formula; symmetry; functional; result
Fe4MnTa; P63mc; GGA-PBEsol; "conventional cell volume 142.2 Å³; number of formula units Z 2"
rock-salt aluminum arsenide; Fm-3m; PET-MAD-S 1.6 (machine-learned potential); unit cell volume (Z = 4) 146.6 Å³